Simulation summary

formula	space group	system	method	remark	result
MnPd4Al5	P4/mmm	-	r²SCAN	-	principal EFG component V<sub>zz</sub> at the Mn site 2.42 ×10²¹ V/m²; electric field gradient asymmetry η at the manganese nucleus 0.00; magnitude of e²qQ/h at the Mn site 19.3 MHz; highest Mn NQR frequency 5.78 MHz
tetragonal La<sub>2</sub>Cu<sub>4</sub>GaSi<sub>3</sub>	P-4m2, No. 115	-	r²SCAN	-	avg. Bader vol. (La) 20.7 Å³; avg. Bader vol. (Cu) 15.0 Å³; avg. Bader vol. (Ga) 16.4 Å³; avg. Bader vol. (Si) 18.4 Å³
NbMnPd14	P4/mmm	-	r²SCAN	-	partial DOS of Nb 4d states at E<sub>F</sub> per eV and Nb atom 0.73; partial DOS of Mn 3d states at E<sub>F</sub> per eV and Mn atom 0.18; partial DOS of Pd 4d states at E<sub>F</sub> per eV and Pd atom 0.78
cubic ordered Ga<sub>0.875</sub>Al<sub>0.125</sub>P	F-43m, No. 216	electron carriers	r2SCAN + SOC	-	largest ratio of power factor to scattering time at room temperature 15 ×10¹⁰ W/(m K² s); largest ratio of power factor to scattering time at 600 K 56 ×10¹⁰ W/(m K² s); largest ratio of power factor to scattering time at 900 K 110 ×10¹⁰ W/(m K² s)
orthorhombic UO<sub>2</sub>Cl	Cmcm, No. 63	-	r2SCAN+rVV10	-	electron effective mass m<sub>e</sub>* along the a direction 8.8 m_0; m<sub>e</sub>*[001] 17 m_0
triclinic Ca<sub>5</sub>Ge<sub>3</sub>O<sub>11</sub>	P-1, No. 2	electron carriers	r2SCAN + SOC	-	largest ratio of power factor to scattering time at room temperature 2.8 ×10¹⁰ W/(m K² s); largest ratio of power factor to scattering time at 600 K 7.5 ×10¹⁰ W/(m K² s); largest ratio of power factor to scattering time at 900 K 13 ×10¹⁰ W/(m K² s)
orthorhombic LiMnAlO<sub>4</sub>	Imma, No. 74	-	HSE06	-	largest magnitude of the magnetisation integrated over one Mn-centred atomic sphere 2.68 μ_B
Ni4PtO6	Fddd	(011) surface	r2SCAN+U	-	surface energy σ 1.4 J m-2
cubic TaNiCu<sub>4</sub>	F-43m, No. 216	-	EAM (force field)	without LO-TO splitting	highest-frequency Γ mode without LO–TO splitting 418 cm-1
Sr3NiInO6	C2/c	-	r2SCAN+U	-	E above hull 0.0 meV atom⁻¹; theoretical density 5.93 g/cm3
orthorhombic dicalcium silicide	Pnma, No. 62	-	r2SCAN + SOC	The undoped crystal's own electrons and holes change the coefficient by 10 μV/K or more up to 10¹⁸ per cm³ at 600 K and up to 10¹⁹ at 900 K, and the second set's often at heavier doping and lower temperature too. Those values, of which some even have their sign reversed, hang on the gap, and on giving electrons and holes the same relaxation time. r2SCAN usually makes a gap too narrow. HSE06 gives these bands a gap of 0.71 eV	ratio of c-axis electrical conductivity to relaxation time at room temperature without doping 1.9e-05 ×10¹⁸ per Ω m s; ratio of c-axis electrical conductivity to relaxation time at 600 K without doping 0.011 ×10¹⁸ per Ω m s; ratio of c-axis electrical conductivity to relaxation time at 900 K without doping 0.15 ×10¹⁸ per Ω m s
Ni8Sn2Ge	Immm	-	r²SCAN	-	avg. Bader vol. (Ni) 12.1 Å³; avg. Bader vol. (Sn) 15.7 Å³; avg. Bader vol. (Ge) 13.1 Å³
tetragonal Ca<sub>2</sub>Pt<sub>3</sub>AuSi<sub>4</sub>	P-4m2, No. 115	-	r²SCAN	-	D(E<sub>F</sub>) with spin-orbit interaction 0.36 per eV per atom
Sc2Te3	C2/m	at 600 K	r2SCAN+rVV10	-	cubic force at classical thermal amplitudes (% of harmonic) 27; percent of heat-carrying phonon scattering due to four-phonon processes 10; tunnelling contribution as a percentage of thermal conductivity 10
orthorhombic CaLaPdGa	Amm2, No. 38	-	r²SCAN	-	reflectivity at 450 nm 50 %; reflectivity at 550 nm 55 %; reflectivity at 633 nm 54 %; reflectivity at 650 nm 55 %
zinc-blende gallium bismuthide	-	-	HSE06	-	calculated band gap with SOC 0.00 eV
Y3CuAl2	P4/mmm	-	r²SCAN	-	E<sub>f</sub> -0.4 eV per atom
tetragonal Ba<sub>2</sub>Mg<sub>3</sub>In<sub>5</sub>	P-4m2, No. 115	-	r²SCAN	-	n(Ba 5p) per atom summed over filled states 6.0; barycentre of the filled part of the Ba 5p band referenced to the Fermi energy -13.98 eV; n(In 5s) per atom summed over filled states 1.3; barycentre of the filled part of the In 5s band referenced to the Fermi energy -5.30 eV; n(In 5p) per atom summed over filled states 2.6; barycentre of the filled part of the In 5p band referenced to the Fermi energy -2.21 eV
tetragonal Fe<sub>2</sub>AlSb	P4mm, No. 99	-	r2SCAN+rVV10	the magnetic order is undecided	largest atomic magnetic moment 2.67 μ_B; magnetic polarization J 0.00 T; magnitude of the spin polarisation P at the Fermi energy 0.00 %; E(lowest non-FM order) − E(FM) -5 meV per magnetic atom
rhombohedral CoPtF<sub>6</sub>	R-3, No. 148	-	r2SCAN+U and HSE06	-	ε<sub>inf</sub> 2.96; ε<sub>0</sub> − ε<sub>∞</sub> 1.81; refractive index n 1.72; optical birefringence 0.043; reflectance R (hν < E<sub>g</sub>) 0.070; electronic polarisability 9.31 Å³ per formula unit
WSi<sub>2</sub>N<sub>4</sub>/bismuth telluroiodide vdW heterojunction	-	-	HSE06 with r2SCAN's spin-orbit shift	-	calculated energy gap of WSi<sub>2</sub>N<sub>4</sub> 2.73 eV
monoclinic (NH<sub>4</sub>)<sub>2</sub>C<sub>4</sub>N<sub>12</sub>	C2/m, No. 12	-	r2SCAN+rVV10	-	E above hull 277 meV atom⁻¹; cohesive energy per atom 4.40 eV per atom; theoretical density 1.68 g/cm3
orthorhombic Zn<sub>2</sub>CrN<sub>3</sub>	Cmc2<sub>1</sub>, No. 36	-	r²SCAN	-	net magnetic moment μ 0.2 Bohr magnetons per atom
trigonal Li<sub>3</sub>LaBi<sub>2</sub>	P-3m1, No. 164	-	r²SCAN	-	E above hull 0.0 meV atom⁻¹; cohesive energy per atom 3.09 eV per atom; theoretical density 6.50 g/cm3; formation enthalpy with spin-orbit coupling -0.865 eV per atom